Computed values

compound & symmetry & theory & result \\
\hline
orthorhombic Ti2V2Ga3 & Cmmm, No. 65 & r²SCAN & field gradient Vzz (Ti) 2.91 ×10²¹ V/m²; field gradient's asymmetry (Ti) 0.40; quadrupole coupling size (Ti) 17.4 MHz; highest NQR line (Ti) 3.66 MHz; field gradient Vzz (V) -1.39 ×10²¹ V/m²; field gradient's asymmetry (V) 0.84 \\
tetragonal Al2CTe & I-42d, No. 122 & r²SCAN & field gradient Vzz (Al) -6.86 ×10²¹ V/m²; field gradient's asymmetry (Al) 0.37; quadrupole coupling size (Al) 24.3 MHz; highest NQR line (Al) 7.11 MHz; field gradient Vzz (C) 0.48 ×10²¹ V/m²; field gradient's asymmetry (C) 0.00 \\